First-principles data

HSE06 hybrid DFT run on Sn10RhGe4SbO32 (F222, #22) finished: volume of the conventional unit cell (Z = 4) = 2152 Å³
HISS run on Ga4YLaCa2Ge4 (C2/m, #12) finished: volume of the conventional unit cell (24 atoms) = 545.7 Å³
vdW-DF3-opt2 run on NbTlTe2 (R3m, #160) finished: unit-cell volume (hexagonal axes, Z = 3) = 328.3 Å³, volume per atom = 27.36 Å³
rVV10 run on InAs (P4/nmm, #129) finished: cell volume = 102.8 Å³, number of formula units Z = 2
rVV10 run on C3H3BrN2Se3 (P21/m, #11) finished: volume of the unit cell (24 atoms) = 411.1 Å³, volume per atom = 17.13 Å³
r2SCAN meta-GGA run on Ti2ZrSr2O8 (P1, #1) finished: volume of the conventional unit cell (39 atoms) = 490.6 Å³, volume per atom = 12.58 Å³
r2SCAN meta-GGA run on Zr2HfCTe (Pnma, #62) finished: unit cell volume = 392.4 Å³, number of formula units Z = 4
PET-OMat-S (machine-learned potential) run on FeLaC (P4/nmm, #129) finished: unit cell volume (Z = 2) = 103.3 Å³
r2SCAN meta-GGA run on Cd2NaCsSb2 (P-3m1, #164) finished: unit-cell volume (6 atoms) = 197.1 Å³
r2SCAN meta-GGA run on HfSi2C2Sn (Imm2, #44) finished: unit cell volume = 178.3 Å³, number of formula units Z = 2
DFT-LDA run on Ag2CuSbS4 (I-42m) finished: volume of the unit cell (Z = 2) = 337.1 Å³, volume per atom = 21.07 Å³
DFT-LDA run on ZnTe (F-43m) finished: volume of the unit cell (8 atoms) = 215.6 Å³
MACE-MPA-0 (machine-learned potential) run on CuRhLaCa (Amm2, #38) finished: cell volume V (Z = 2) = 191.1 Å³
PET-OMAD-S (machine-learned potential) run on Ni2HfP2 (P-3m1, #164) finished: conventional cell volume (Z = 1) = 69.33 Å³, volume per atom = 13.87 Å³
r2SCAN meta-GGA run on Tl2AsPF8 (C2, #5) finished: unit cell volume = 441.4 Å³, number of formula units Z = 2
GGA-PBE run on NiPt2CoSi4 (Pm, #6) finished: volume of the unit cell = 108.8 Å³, number of formula units Z = 1
r2SCAN+rVV10 run on AgLiPd6Pt4 (I4/mmm, #139) finished: cell volume V (24 atoms) = 355.7 Å³
r2SCAN meta-GGA run on ScLaMgO4 (Aem2, #39) finished: cell volume (28 atoms) = 353.0 Å³, volume per atom = 12.61 Å³
MACE-MPA-0 (machine-learned potential) run on Zn2Au4YLa5 (I4mm, #107) finished: cell volume = 632.3 Å³, number of formula units Z = 2, volume per atom = 26.34 Å³
HSE06 hybrid DFT run on HgPb2CdSTe3 (Pm, #6) finished: unit cell volume = 299.7 Å³, number of formula units Z = 1
r2SCAN meta-GGA run on YCuAuGe2 (I-4m2) finished: conventional cell volume (10 atoms) = 181.9 Å³, volume per atom = 18.19 Å³
PET-MAD-S 1.6 (machine-learned potential) run on InPt2SrSb (P21/m, #11) finished: unit-cell volume = 232.6 Å³, number of atoms in the cell = 10, volume per atom = 23.26 Å³
r2SCAN+SOC run on FrGe2F5 (I4/mmm) finished: unit-cell volume (Z = 2) = 275.1 Å³, volume per atom = 17.19 Å³
r2SCAN+U run on PtMn2O6 (P321, #150) finished: unit cell volume = 260.6 Å³, number of atoms in the cell = 27